Calculated properties

Within r2SCAN, monoclinic Sc$_6$GeSb$_2$Se$_3$ (space group C2/m) is found to have a resistivity times mean free path along worst axis of 23.4 ×10⁻¹⁶ Ω m². monoclinic ordered NiGe$_{0.75}$Si$_{0.25}$ (space group P2$_1$/m) was studied in r2SCAN, where its resistivity times mean free path along worst axis equals 17.7 ×10⁻¹⁶ Ω m². orthorhombic CaPtAl$_4$ (space group Pmma) was studied in r2SCAN, where its resistivity times mean free path along worst axis equals 35.5 ×10⁻¹⁶ Ω m². rhombohedral MgRh$_4$Sn$_2$ (space group R$\bar{3}$m) was studied in r2SCAN, where its resistivity times mean free path along worst axis equals 14.1 ×10⁻¹⁶ Ω m². tetragonal La$_2$Ni$_4$Ge$_3$Sb (space group P$\bar{4}$m2) was studied in r2SCAN, where its resistivity times mean free path along worst axis equals 25.8 ×10⁻¹⁶ Ω m². Within r²SCAN+rVV10, monoclinic Ba$_3$Sr$_2$LaTe$_6$ (space group C2/m) is found to have a resistivity times mean free path along worst axis of 75.4 ×10⁻¹⁶ Ω m². tetragonal HfVN (space group P4/nmm) was studied in r2SCAN, where its resistivity times mean free path along worst axis equals 13.9 ×10⁻¹⁶ Ω m². tetragonal VW$_2$Mn$_5$B$_2$ (space group P4/mbm) was studied in r2SCAN, where its resistivity times mean free path along worst axis equals 32.2 ×10⁻¹⁶ Ω m² and its spin polarisation of current equals -5 %. Within r2SCAN, AuSn2 (space group I4/mcm) is found to have a resistivity times mean free path along worst axis of 12.4 ×10⁻¹⁶ Ω m². monoclinic Ca$_3$AuGe$_3$ (space group C2/m) was studied in r2SCAN, where its resistivity times mean free path along worst axis equals 120 ×10⁻¹⁶ Ω m². Within r2SCAN, orthorhombic Tl$_3$WO$_7$ (space group Cmcm) is found to have a resistivity times mean free path along worst axis of 609 ×10⁻¹⁶ Ω m². monoclinic Y$_2$CuZn$_2$ (space group C2/m) was studied in r2SCAN, where its resistivity times mean free path along worst axis equals 26.6 ×10⁻¹⁶ Ω m². Within r2SCAN, orthorhombic Mg$_8$RuAu$_2$ (space group Immm) is found to have a resistivity times mean free path along worst axis of 37.9 ×10⁻¹⁶ Ω m². Within r²SCAN+rVV10, NiGaTe2 (space group I-42d) is found to have a resistivity times mean free path along worst axis of 25.2 ×10⁻¹⁶ Ω m² and a spin polarisation of current of 3 %. Within r²SCAN+rVV10, tetragonal Ge$_5$SbTe$_4$ (space group I4/mmm) is found to have a resistivity times mean free path along worst axis of 36.3 ×10⁻¹⁶ Ω m². orthorhombic ZrTaCo (space group Fddd) was studied in r2SCAN, where its resistivity times mean free path along worst axis equals 26.1 ×10⁻¹⁶ Ω m². Pd2CuAl3 (space group P-3m1) was studied in r2SCAN, where its resistivity times mean free path along worst axis equals 16.3 ×10⁻¹⁶ Ω m². rhombohedral CaPt$_6$Al$_{12}$ (space group R$\bar{3}$m) was studied in r2SCAN, where its resistivity times mean free path along worst axis equals 73.7 ×10⁻¹⁶ Ω m². orthorhombic La$_5$Pd$_2$Au$_2$ (space group Cmce) was studied in r2SCAN, where its resistivity times mean free path along worst axis equals 34.5 ×10⁻¹⁶ Ω m². monoclinic Ca$_2$Ir$_2$Ge$_2$B (space group C2/m) was studied in r2SCAN, where its resistivity times mean free path along worst axis equals 67.6 ×10⁻¹⁶ Ω m². ScPdSn2 (space group P4/mmm) was studied in r2SCAN, where its resistivity times mean free path along worst axis equals 12.5 ×10⁻¹⁶ Ω m². tetragonal SrRuRhSb$_2$ (space group I$\bar{4}$m2) was studied in r2SCAN, where its resistivity times mean free path along worst axis equals 24.4 ×10⁻¹⁶ Ω m². hexagonal TiTaInC (space group P$\bar{6}$m2) was studied in r2SCAN, where its resistivity times mean free path along worst axis equals 30.3 ×10⁻¹⁶ Ω m². Within r²SCAN+rVV10, monoclinic MgBi$_2$ (space group C2/m) is found to have a resistivity times mean free path along worst axis of 42.4 ×10⁻¹⁶ Ω m². orthorhombic Sc$_3$Se (space group Cmcm) was studied in r2SCAN, where its resistivity times mean free path along worst axis equals 113 ×10⁻¹⁶ Ω m². Within r²SCAN+rVV10, rhombohedral Ti$_5$P$_2$Te$_4$ (space group R$\bar{3}$m) is found to have a resistivity times mean free path along worst axis of 148 ×10⁻¹⁶ Ω m². Within r2SCAN, Pd2PtTe2 (space group Ibam) is found to have a resistivity times mean free path along worst axis of 18.7 ×10⁻¹⁶ Ω m². rhombohedral AgMn$_3$(BO$_3$)$_4$ (space group R32) was studied in r²SCAN+U, where its resistivity times mean free path along worst axis equals 143 ×10⁻¹⁶ Ω m² and its spin polarisation of current equals 100 %. Within r²SCAN+rVV10, orthorhombic La$_3$CoTe (space group Pnma) is found to have a resistivity times mean free path along worst axis of 154 ×10⁻¹⁶ Ω m². Within r2SCAN, orthorhombic TiPdCu$_2$ (space group Pmmn) is found to have a resistivity times mean free path along worst axis of 19.5 ×10⁻¹⁶ Ω m². orthorhombic CaIr$_2$Zn$_3$ (space group Cmcm) was studied in r2SCAN, where its resistivity times mean free path along worst axis equals 30.5 ×10⁻¹⁶ Ω m². Within r2SCAN, V2Ru3Rh3 (space group Pmmm) is found to have a resistivity times mean free path along worst axis of 9.01 ×10⁻¹⁶ Ω m² and a spin polarisation of current of -5 %.